Computed values

formula & space group & theory & remark & result \\
\hline
In$_{2}$GeSiO$_{7}$ & Cm, no. 8 & SevenNet-l3i5+D3(BJ) (machine-learned potential) & - & unit cell volume 278.8 Å³; number of atoms in the cell 22; volume per atom 12.67 Å³ \\
V2MoPd & P4/mmm & DFT (r2SCAN) & - & conventional cell volume 57.13 Å³; number of formula units Z 1; volume per atom 14.28 Å³ \\
Na$_{4}$SnTe$_{4}$ & P$\bar{4}$2$_{1}$c, no. 114 & DFT (r2SCAN) & - & cell volume (18 atoms) 608.8 Å³; volume per atom 33.82 Å³ \\
Gd$_{3}$Cu$_{2}$Ga$_{7}$ & R$\bar{3}$m, no. 166 & PBE+U & - & cell volume (hexagonal axes) 668.5 Å³; number of atoms in the cell 36; volume per atom 18.57 Å³ \\
SnGeSiS$_{6}$ & P2$_{1}$/c, no. 14 & r2SCAN+rVV10 & - & unit cell volume 841.3 Å³; number of formula units Z 4 \\
MgO & Fm$\bar{3}$m, no. 225 & hybrid DFT (HSE06) & - & unit-cell volume 74.16 Å³; number of formula units Z 4 \\
CaCu$_{2}$Zn$_{3}$ & P6/mmm, no. 191 & DFT (r2SCAN) & - & unit cell volume (6 atoms) 96.36 Å³ \\
tetragonal CsAuCl$_{3}$ perovskite & - & r2SCANh & - & volume of the unit cell (20 atoms) 615.6 Å³; volume per atom 30.78 Å³ \\
Na$_{2}$LiVO$_{4}$ & Pc, no. 7 & DFT (PBE) & - & unit-cell volume 217.6 Å³; number of formula units Z 2 \\
Sr$_{2}$Au$_{3}$Ga$_{5}$ & Ibam, no. 72 & DFT (r2SCAN) & - & unit cell volume (Z = 4) 846.0 Å³ \\
FeAlO$_{4}$ & P2$_{1}$/c, no. 14 & hybrid DFT (HSE06) & not the ground state & unit cell volume 106.5 Å³; number of formula units Z 2; volume per atom 8.874 Å³ \\
CsAg$_{5}$Te$_{3}$ & P4$_{2}$/mnm, no. 136 & HSEsol & - & cell volume V 964.4 Å³; number of atoms in the cell 36 \\
CaCN$_{2}$ & R$\bar{3}$m, no. 166 & DFT (PBE) & - & unit cell volume (hexagonal axes, Z = 3) 178.3 Å³ \\
TiMnCu$_{4}$Ga$_{2}$ & P4/mmm, no. 123 & PET-OMat-S (machine-learned potential) & - & unit-cell volume 107.3 Å³; number of formula units Z 1 \\
Rb3B2Cl9 & P-1 & r2SCAN+rVV10 & - & volume of the conventional unit cell 396.2 Å³; number of formula units Z 1 \\
NaAg$_{2}$YCl$_{6}$ & R3, no. 146 & r2SCAN+rVV10 & - & cell volume (hexagonal axes) 741.0 Å³; number of atoms in the cell 30; volume per atom 24.70 Å³ \\
2-MnP4 & P-1 & DFT (PBEsol) & - & unit cell volume 141.7 Å³; number of formula units Z 2; volume per atom 14.17 Å³ \\
Au$_{2}$PbP$_{2}$ & Cmcm, no. 63 & DFT (LDA) & - & unit cell volume 404.5 Å³; number of formula units Z 4; volume per atom 20.23 Å³ \\
AuInS$_{2}$ & R$\bar{3}$m, no. 166 & PET-MAD-S 1.6+D3(BJ) (machine-learned potential) & - & unit-cell volume (hexagonal axes, Z = 3) 280.2 Å³ \\
Sm$_{2}$Ni$_{2}$In & Cmmm, no. 65 & DFT (r2SCAN) & - & unit cell volume 212.4 Å³; number of atoms in the cell 10; volume per atom 21.24 Å³ \\
Sr$_{5}$Co$_{5}$In & P$\bar{6}$m2, no. 187 & DFT (PBE) & - & unit cell volume (Z = 1) 284.9 Å³ \\
GaNbO$_{4}$ & Cmcm, no. 63 & PET-MAD-S 1.6 (machine-learned potential) & - & unit cell volume (24 atoms) 300.5 Å³ \\
SrNiIn$_{2}$ & Cmcm, no. 63 & DFT (r2SCAN) & - & volume of the unit cell 375.8 Å³; number of formula units Z 4 \\
NaLiTa$_{2}$O$_{6}$ & R3, no. 146 & MACE-MPA-0 (machine-learned potential) & - & unit cell volume (hexagonal axes) 375.6 Å³; number of formula units Z 3; volume per atom 12.52 Å³ \\
Cs2SnHgCl6 & R-3 & HSEsol & - & cell volume (hexagonal axes, 30 atoms) 930.9 Å³ \\
WPt$_{2}$Ni & I$\bar{4}$m2, no. 119 & N12 & - & unit cell volume (8 atoms) 112.0 Å³ \\
Fe$_{2}$IrGa & F$\bar{4}$3m, no. 216 & DFT (r2SCAN) & - & volume of the conventional unit cell 207.4 Å³; number of formula units Z 4 \\
RaBa & Pm$\bar{3}$m, no. 221 & DFT (PBE) & - & unit cell volume (Z = 1) 133.4 Å³ \\
Ga$_{3}$AlAs$_{3}$Sb & R3m, no. 160 & hybrid DFT (HSE06) & - & volume of the unit cell (hexagonal axes) 581.9 Å³; number of formula units Z 3; volume per atom 24.24 Å³ \\
fcc Ti & - & DFT (LDA) & - & volume of the unit cell 64.02 Å³; number of atoms in the cell 4 \\
Ta$_{2}$Ru$_{2}$SiGe & Pm, no. 6 & MACE-MPA-0 (machine-learned potential) & - & volume of the unit cell 92.70 Å³; number of formula units Z 1 \\
TiWS$_{2}$Te$_{2}$ & P3m1, no. 156 & r2SCAN+rVV10 & - & volume of the unit cell (Z = 1) 135.0 Å³ \\